{"compound": "Fe2MgPd12Zn", "space_group": "I4/mmm, no. 139", "method": "TM", "remark": "another spin order may be lower", "magnetic moment [μB/formula unit]": 8.72}
{"compound": "Co3Si5", "space_group": "R-3m, no. 166", "method": "r2SCAN meta-GGA", "magnetic moment [μB/formula unit]": 0.00}
{"compound": "Li3MnO12Sb4", "space_group": "P1, no. 1", "method": "r²SCAN+U", "magnetic moment [μB/formula unit]": 0.00}
{"compound": "FeGaMn3S6", "space_group": "C2, no. 5", "method": "r2SCAN meta-GGA", "magnetic moment [μB/formula unit]": 0.00}
{"compound": "Ni2Sn2VY", "space_group": "R3m, no. 160", "method": "r2SCAN meta-GGA", "magnetic moment [μB/formula unit]": 0.00}
{"compound": "Cl4EuHg", "space_group": "I41/a, no. 88", "method": "PBE+U", "remark": "another spin order may be lower", "magnetic moment [μB/formula unit]": 7.00}
{"compound": "Bi2Ge2Te5", "space_group": "P3m1, no. 156", "method": "vdW-DF-cx", "magnetic moment [μB/formula unit]": 0.00}
{"compound": "PbGeF6", "space_group": "R-3", "method": "PBE0", "magnetic moment [μB/formula unit]": 0.00}
{"compound": "HfIr2", "space_group": "Cmmm, no. 65", "method": "DFT (PBEsol)", "magnetic moment [μB/formula unit]": 0.00}
{"compound": "Ruddlesden-Popper Cr2O7Sr3", "method": "r2SCAN meta-GGA", "magnetic moment [μB/formula unit]": 0.00}
{"compound": "CoCuInPd", "space_group": "F-43m, no. 216", "method": "DFT-LDA", "remark": "doubtful; another spin order may be lower", "magnetic moment [μB/formula unit]": 0.65}
{"compound": "enargite-type Cu3PSe4", "method": "r2SCAN meta-GGA", "magnetic moment [μB/formula unit]": 0.00}
{"compound": "La2MgNi16", "space_group": "R3m, no. 160", "method": "r2SCAN meta-GGA", "magnetic moment [μB/formula unit]": 6.94}
{"compound": "Co5Fe3", "space_group": "I4/mmm, no. 139", "method": "WC", "remark": "another spin order may be lower", "magnetic moment [μB/formula unit]": 14.76}
{"compound": "KYbW2O8", "space_group": "C2/c", "method": "DFT (PBE)", "magnetic moment [μB/formula unit]": 1.00}
{"compound": "AgAsSe", "space_group": "Pnma, no. 62", "method": "r²SCAN+rVV10", "magnetic moment [μB/formula unit]": 0.00}